Computed values

Compound & Space group & Case & Functional & Remark & Result \\
\hline
KGe3As3 & Pnma, #62 & absolute temperature 300 K & r2SCAN+rVV10 & - & frequency below which phonons contribute 50% of κL 45 cm^-1; frequency below which phonons contribute 90% of κL 109 cm^-1 \\
CaCuAsN & P4/nmm & - & DFT-PBEsol & - & electronic density of states near the Fermi level (within about 0.2 eV) 0.201 states/eV per atom; polycrystalline shear modulus in the Voigt-Reuss-Hill approximation 44.22 GPa; VRH-averaged elastic modulus E 114.7 GPa; C11 137.9 GPa; C12 56.33 GPa; C13 66.99 GPa \\
SrZn2WN4 & I-42m, #121 & holes & r2SCAN + spin-orbit coupling & - & 600 K Seebeck coefficient when doped to 1e+18 carriers per cubic centimeter 750 μV K⁻¹; 600 K Seebeck coefficient when doped to 1e+19 carriers per cubic centimeter 552 μV K⁻¹; 600 K Seebeck coefficient when doped to 1e+20 carriers per cubic centimeter 358 μV K⁻¹; 600 K Seebeck coefficient when doped to 1e+21 carriers per cubic centimeter 194 μV K⁻¹ \\
Cu2SiSe3 & Cc, #9 & Si_i defect, optimal growth conditions for forming the defect & r2SCAN with HSE06 band edges & further charges may be stable & charge-state +2 formation energy (EF at the VB maximum) 2.08 eV; charge-state +1 formation energy (EF at the VB maximum) 2.65 eV; charge-state 0 formation energy (EF at the VB maximum) 3.11 eV; charge-state -1 formation energy (EF at the VB maximum) 4.19 eV; charge-state -2 formation energy (EF at the VB maximum) 5.64 eV \\